According to r²SCAN+rVV10, Zr8Ir5RhCo2 (Cm) has a unit-cell volume (32 atoms) of 564.2 Å³ and a volume per atom of 17.63 Å³.